Cu₆Sn₅ (100)/Ge (110) interface
functional: r²SCAN+rVV10
remark: this method failed a lab check: work of separation
work of separation: 1.74 J/m^2

zinc manganese titanium oxide (ZnMnTi₂O₆) (No. 146), (101̄4) surface plane
functional: r²SCAN
E_surf: 0.96 J/m^2